We ran DFT-HSE06 on BaCaBeN<sub>2</sub> (No. 63) and found that its conventional cell volume is 350.9 Å³ and its number of atoms in the cell is 20.

When 2H-PbI2 (P-3m1) is calculated with rev-vdW-DF2, the conventional cell volume (Z = 1) is 127.1 Å³.

We ran r2SCAN+U+rVV10 on KSrCrCl<sub>6</sub> (No. 163) and found that its conventional cell volume (18 atoms) is 514.3 Å³.

We ran vdW-DF3-opt2 on Sc2Al (P63/mmc) and found that its conventional cell volume is 124.9 Å³, its number of formula units Z is 2 and its volume per atom is 20.81 Å³.

When HfNb<sub>4</sub>C<sub>3</sub>NH (No. 8) is calculated with DFT-r2SCAN, the conventional cell volume is 223.6 Å³ and the number of formula units Z is 2.

We ran MACE-MPA-0 (machine-learned potential) on In<sub>4</sub>AlN<sub>3</sub>Sb<sub>2</sub> (No. 44) and found that its conventional cell volume is 429.9 Å³ and its number of atoms in the cell is 20.

We ran DFT-PBE on mitrofanovite Pt<sub>3</sub>Te<sub>4</sub> and found that its conventional cell volume (hexagonal axes, 21 atoms) is 518.8 Å³.

When K<sub>2</sub>CuGeBr<sub>5</sub> (No. 36) is calculated with r2SCAN+rVV10, the conventional cell volume is 1028 Å³ and the number of atoms in the cell is 36.

When Rb<sub>5</sub>O<sub>2</sub>F (No. 63) is calculated with DFT-r2SCAN, the conventional cell volume (Z = 4) is 1020 Å³.

We ran r2SCANh on chalcopyrite MgSnP<sub>2</sub> and found that its conventional cell volume (Z = 4) is 397.8 Å³ and its volume per atom is 24.86 Å³.

We ran DFT (LDA) on NiCo2Ge2 (P3m1) and found that its conventional cell volume is 60.78 Å³ and its number of atoms in the cell is 5.

When MgSbTe<sub>2</sub>Cl (No. 12) is calculated with PET-OMAD-S (machine-learned potential), the conventional cell volume (Z = 4) is 600.8 Å³ and the volume per atom is 30.04 Å³.

We ran HSE06+D3 on YAg (No. 221) and found that its conventional cell volume is 45.48 Å³ and its number of formula units Z is 1.

We ran PET-OMAD-S (machine-learned potential) on Ir<sub>2</sub>GaSn (No. 187) and found that its conventional cell volume (Z = 1) is 70.68 Å³.

When ordered PbS<sub>0.8</sub>Se<sub>0.2</sub> (No. 166) is calculated with DFT-PBE, the conventional cell volume (hexagonal axes, 30 atoms) is 829.9 Å³.

We ran r2SCAN+rVV10 on Li<sub>2</sub>Mn<sub>2</sub>BiAs (No. 129) and found that its conventional cell volume (Z = 2) is 238.0 Å³.

When In<sub>4</sub>GaPAs<sub>4</sub> (No. 8) is calculated with DFT-PBEsol, the conventional cell volume (20 atoms) is 528.6 Å³ and the volume per atom is 26.43 Å³.

When ordered Ga<sub>0.75</sub>Al<sub>0.25</sub>N (No. 215) is calculated with DFT-r2SCAN, the conventional cell volume is 89.04 Å³ and the number of atoms in the cell is 8.

We ran MS-B86bl on SrMg<sub>6</sub>Al<sub>2</sub> (No. 123) and found that its conventional cell volume is 226.1 Å³, its number of formula units Z is 1 and its volume per atom is 25.12 Å³.

We ran revPBE+D3 on rutile GeO2 (P42/mnm) and found that its conventional cell volume (6 atoms) is 59.40 Å³.

When In<sub>3</sub>PAsSb (No. 8) is calculated with DFT-r2SCAN, the conventional cell volume (Z = 4) is 710.4 Å³ and the volume per atom is 29.60 Å³.

We ran WC on Ba2LaAsO6 (Fm-3m) and found that its conventional cell volume (40 atoms) is 595.8 Å³ and its volume per atom is 14.90 Å³.

We ran DFT-r2SCAN on LiCu<sub>5</sub>B<sub>12</sub>O<sub>24</sub> (No. 82) and found that its conventional cell volume is 736.7 Å³ and its number of formula units Z is 2.

When CrCTe (No. 31) is calculated with MACE-MPA-0 (machine-learned potential) (remark: doubtful: it relaxed to a cell whose proportions differ from the given one's by over 8%), the conventional cell volume is 91.13 Å³ and the number of formula units Z is 2.